Calculated properties

RbK2Cd3Sb3 (space group P-62m), element: K by PBEsol, harmonic → ratio of the lowest phonon gap's upper edge to its lower (1 if there is no gap) by PBEsol 1, zero-point energy by PBEsol 16.3 meV per atom, vibrational entropy at 298 K by PBEsol 452.7 J/(mol K), mean frequency of K's vibrations by PBEsol 81 cm⁻¹, mean force constant of K by PBEsol 16 N/m, root-mean-square displacement of K along one axis at 0 K by PBEsol 0.0747 Å
LiTlMgTe2 (space group I-4m2), element: Tl by r2SCAN+rVV10, harmonic, at constant volume → harmonic heat capacity at 298 K by r2SCAN 117.0 J/(mol K)
half-Heusler LuNiSb by DFT (PBEsol) → lowest optical phonon at the zone centre (negative if imaginary) 161.1 cm⁻¹, mean linear thermal expansion coefficient at 300 K 10.27 10⁻⁶/K, mean Grüneisen parameter at 300 K 1.646, heat capacity at constant pressure at 300 K 72.69 J/(mol K), entropy at 298.15 K 107.07 J/(mol K)
Cu2Ge2SiAs4 (space group I-4m2) by a learned potential, quasi-harmonic to first order, at constant pressure, on a structure that the potential relaxed and DFT didn't → heat capacity at constant pressure at 300 K by a learned potential 207.0 J/(mol K)
rocksalt BaO (space group Fm-3m) by PET-OMAD-S (machine-learned potential) → mean linear thermal expansion coefficient at 300 K 17.89 10⁻⁶/K, mean Grüneisen parameter at 300 K 2.071, heat capacity at constant pressure at 300 K 48.74 J/(mol K), entropy at 298.15 K 75.12 J/(mol K) [experimental value: linear thermal expansion coefficient = 12.8 10⁻⁶/K, Grüneisen parameter = 1.56, heat capacity = 47.78 J/(mol K), standard entropy = 70.43 J/(mol K)]
AgIr3 (space group Pm-3m) by DFT (PBEsol) → mean linear thermal expansion coefficient at 300 K 9.381 10⁻⁶/K, mean Grüneisen parameter at 300 K 2.966, heat capacity at constant pressure at 300 K 102.92 J/(mol K), entropy at 298.15 K 159.68 J/(mol K)
LaPrAl2 (space group Fm-3m) by a learned potential, harmonic, at constant volume, on a structure that the potential relaxed and DFT didn't → harmonic heat capacity at 298 K by a learned potential 94.8 J/(mol K)
InBSb2 (space group P-4m2) by PET-OMAD-S (machine-learned potential) → lowest optical phonon at the zone centre (negative if imaginary) 72.65 cm⁻¹, mean linear thermal expansion coefficient at 300 K 5.553 10⁻⁶/K, mean Grüneisen parameter at 300 K 0.691, heat capacity at constant pressure at 300 K 89.84 J/(mol K), entropy at 298.15 K 136.36 J/(mol K)
Zr4C3N (space group Pm-3m) by DFT (PBEsol) → mean linear thermal expansion coefficient at 300 K 5.774 10⁻⁶/K, mean Grüneisen parameter at 300 K 1.678, heat capacity at constant pressure at 300 K 154.08 J/(mol K), entropy at 298.15 K 135.92 J/(mol K)
LiTlO2 (space group Pmc2_1) by PBEsol, harmonic → ratio of the lowest phonon gap's upper edge to its lower (1 if there is no gap) by PBEsol 1.39, zero-point energy by PBEsol 57.4 meV per atom, vibrational entropy at 298 K by PBEsol 97.6 J/(mol K), harmonic heat capacity at 298 K by PBEsol 80.4 J/(mol K)
NbRu2Al (space group Fm-3m) by DFT (PBEsol) → lowest optical phonon at the zone centre (negative if imaginary) 203.2 cm⁻¹, mean linear thermal expansion coefficient at 300 K 6.070 10⁻⁶/K, mean Grüneisen parameter at 300 K 1.748, heat capacity at constant pressure at 300 K 91.32 J/(mol K), entropy at 298.15 K 103.16 J/(mol K)
YBO3 (space group R-3c) by PBEsol, quasi-harmonic to first order, at constant pressure, with the electrons' part, if any → heat capacity at constant pressure at 300 K by PBEsol 83.0 J/(mol K)
HgTe (space group F-43m) by DFT (PBEsol) → mean Grüneisen parameter at 300 K 0.610, heat capacity at constant pressure at 300 K 49.16 J/(mol K), entropy at 298.15 K 106.22 J/(mol K) [experimental value: Grüneisen parameter = -1.2 (zincblende, low-temperature limit, from thermal expansion), heat capacity = 53.8 J/(mol K) (300 K), standard entropy = 106.69 J/(mol K)]
Co8RuS8 (space group Fm-3m) by PBEsol+DMFT at 600 K with a fixed double counting → magnetic ions' share of the states at the poorer edge of the gap by DMFT, taken as 0 if there is no gap or a wide band sets it 0.0 %, electronic heat capacity coefficient by DMFT 31 mJ/(mol K²)
matlockite (PbFCl) by DFT (PBEsol) → entropy at 298.15 K 118.08 J/(mol K) [experimental value: standard entropy = 121.8 J/(mol K) (298 K)]
C1b MnAuSn, element: Mn by a learned potential, harmonic, on a structure that the potential relaxed and DFT didn't → ratio of the lowest phonon gap's upper edge to its lower (1 if there is no gap) by a learned potential 1, zero-point energy by a learned potential 23.8 meV per atom, vibrational entropy at 298 K by a learned potential 119.4 J/(mol K), mean frequency of Mn's vibrations by a learned potential 155 cm⁻¹, root-mean-square displacement of Mn along one axis at 298 K by a learned potential 0.098 Å
BaRh3AlP2 (space group P4/nmm) by PBEsol, harmonic → ratio of the lowest phonon gap's upper edge to its lower (1 if there is no gap) by PBEsol 1.18, zero-point energy by PBEsol 38.7 meV per atom, vibrational entropy at 298 K by PBEsol 209.3 J/(mol K), harmonic heat capacity at 298 K by PBEsol 158.2 J/(mol K)
rocksalt CaS, pressurized to 1 GPa by DFT (PBEsol) → mean linear thermal expansion coefficient at 300 K 12.43 10⁻⁶/K, mean Grüneisen parameter at 300 K 1.424, heat capacity at constant pressure at 300 K 46.54 J/(mol K), entropy at 298.15 K 54.84 J/(mol K) [experimental value: CaS (B1, Fm-3m) at ambient pressure: standard entropy = 56.5 J/(mol K) (298 K); CaS (Fm-3m) at ambient pressure: heat capacity = 47.4 J/(mol K) (single crystal, 298 K); CaS (rock salt, Fm-3m) at ambient pressure: linear thermal expansion coefficient = 17 10⁻⁶/K (298 K)]
Sc2InN3 (space group I4/mmm) by PET-OMAD-S (machine-learned potential) → entropy at 298.15 K 111.90 J/(mol K)
ZnSe by DFT (PBEsol) → mean linear thermal expansion coefficient at 300 K 7.405 10⁻⁶/K, mean Grüneisen parameter at 300 K 0.830, heat capacity at constant pressure at 300 K 47.54 J/(mol K), entropy at 298.15 K 72.32 J/(mol K) [experimental value: linear thermal expansion coefficient = 7.1 10⁻⁶/K (273 K), Grüneisen parameter = 0 (zincblende, low-temperature limit, from thermal expansion), heat capacity = 49 J/(mol K) (polycrystal, CVD), standard entropy = 71.94 J/(mol K) (α, 298.15 K, third law, selected value, low-temperature heat capacity)]
defect chalcopyrite CdAl2Se4 (space group I-4) by a learned potential, harmonic, on a structure that the potential relaxed and DFT didn't → ratio of the lowest phonon gap's upper edge to its lower (1 if there is no gap) by a learned potential 1.46, zero-point energy by a learned potential 36.0 meV per atom, vibrational entropy at 298 K by a learned potential 234.5 J/(mol K)
Sr4Se3S (space group Pm-3m) by PET-OMAD-S (machine-learned potential) → mean linear thermal expansion coefficient at 300 K 15.53 10⁻⁶/K, mean Grüneisen parameter at 300 K 1.587, heat capacity at constant pressure at 300 K 197.52 J/(mol K), entropy at 298.15 K 316.64 J/(mol K)
VPd2 (space group Immm) by PET-OMAD-S (machine-learned potential) → lowest optical phonon at the zone centre (negative if imaginary) 138.3 cm⁻¹, mean linear thermal expansion coefficient at 300 K 9.584 10⁻⁶/K, mean Grüneisen parameter at 300 K 2.168, heat capacity at constant pressure at 300 K 71.58 J/(mol K), entropy at 298.15 K 93.60 J/(mol K)
CaCu5 (space group P6/mmm) by DFT (PBEsol) → lowest optical phonon at the zone centre (negative if imaginary) 104.2 cm⁻¹, mean linear thermal expansion coefficient at 300 K 14.46 10⁻⁶/K, mean Grüneisen parameter at 300 K 1.661, heat capacity at constant pressure at 300 K 146.46 J/(mol K), entropy at 298.15 K 203.58 J/(mol K)
NaCa3SbO6 (space group R-3c), element: Sb by r2SCAN, harmonic → ratio of the lowest phonon gap's upper edge to its lower (1 if there is no gap) by r2SCAN 1.06, zero-point energy by r2SCAN 60.0 meV per atom, vibrational entropy at 298 K by r2SCAN 222 J/(mol K), mean frequency of Sb's vibrations by r2SCAN 249 cm⁻¹, mean force constant of Sb by r2SCAN 633 N/m, root-mean-square displacement of Sb along one axis at 0 K by r2SCAN 0.0287 Å
LiBF4 (space group Cmcm) by a learned potential, harmonic, on a structure that the potential relaxed and DFT didn't → zero-point energy by a learned potential 83.5 meV per atom, vibrational entropy at 298 K by a learned potential 121.2 J/(mol K)
KLaTe2 (space group R-3m) by PET-OMAD-S (machine-learned potential) → lowest optical phonon at the zone centre (negative if imaginary) 82.61 cm⁻¹, mean linear thermal expansion coefficient at 300 K 19.75 10⁻⁶/K, mean Grüneisen parameter at 300 K 1.386, heat capacity at constant pressure at 300 K 100.64 J/(mol K), entropy at 298.15 K 198.04 J/(mol K)
fluorite-type AuGa2 by DFT (PBE) → lowest optical phonon at the zone centre (negative if imaginary) 129.4 cm⁻¹, mean linear thermal expansion coefficient at 300 K 19.82 10⁻⁶/K, mean Grüneisen parameter at 300 K 1.967, heat capacity at constant pressure at 300 K 76.29 J/(mol K), entropy at 298.15 K 134.01 J/(mol K)
CaSi5P5F2 (space group R3m) by a learned potential, harmonic, on a structure that the potential relaxed and DFT didn't → ratio of the lowest phonon gap's upper edge to its lower (1 if there is no gap) by a learned potential 1.09, zero-point energy by a learned potential 58.5 meV per atom, vibrational entropy at 298 K by a learned potential 273 J/(mol K)
YNiGa4 (space group Cmcm), element: Ni by a learned potential, harmonic, on a structure that the potential relaxed and DFT didn't → ratio of the lowest phonon gap's upper edge to its lower (1 if there is no gap) by a learned potential 1, zero-point energy by a learned potential 28.2 meV per atom, vibrational entropy at 298 K by a learned potential 213.0 J/(mol K), mean frequency of Ni's vibrations by a learned potential 196 cm⁻¹, root-mean-square displacement of Ni along one axis at 298 K by a learned potential 0.079 Å
antifluorite Ca2Si by DFT (PBEsol) → lowest optical phonon at the zone centre (negative if imaginary) 192.7 cm⁻¹, mean linear thermal expansion coefficient at 300 K 13.50 10⁻⁶/K, mean Grüneisen parameter at 300 K 1.208, heat capacity at constant pressure at 300 K 71.37 J/(mol K), entropy at 298.15 K 95.58 J/(mol K)
LiNiO2 (space group I41/amd) by PBEsol, harmonic → ratio of the lowest phonon gap's upper edge to its lower (1 if there is no gap) by PBEsol 1.03, zero-point energy by PBEsol 69.0 meV per atom, vibrational entropy at 298 K by PBEsol 63.2 J/(mol K), harmonic heat capacity at 298 K by PBEsol 76.0 J/(mol K)